First-principles data

crystal	symmetry	theory	total magnetic moment per atom [Bohr magnetons per atom]
hexagonal AlSc3	P6_3/mmc	DFT-r2SCAN	0.39